DFT results

* LaGaTe₃ in P3m1: PBE+D3(BJ) conventional cell volume 172.4 Å³, number of atoms in the cell 5
* Ba₂WO₅ in P4mm: r2SCAN unit cell volume 142.6 Å³, number of formula units Z 1
* MgSnS3 in R-3: HSE06+D3(BJ) unit-cell volume (hexagonal axes) 603.1 Å³, number of atoms in the cell 30
* GdScO₃ (gadolinium scandate) in Pnma: BEEF-vdW volume of the unit cell 258.2 Å³, number of atoms in the cell 20